DFT results

PBEsol, harmonic predicts that LaHfO2N (Pnma) has a lowest Γ-point optical phonon frequency (PBEsol, negative if imaginary) of 70 cm⁻¹, a highest Γ-point phonon frequency without LO-TO splitting (PBEsol) of 778 cm⁻¹, a lowest phonon frequency at cell-doubling q-points (PBEsol, negative if imaginary) of 54 cm⁻¹, a GGA-PBEsol frequency of the leading phonon instability (negative, 0 if absent) of 0 cm⁻¹, a highest phonon frequency calculated with PBEsol of 778 cm⁻¹ and an average phonon wavenumber in GGA-PBEsol of 299 cm⁻¹.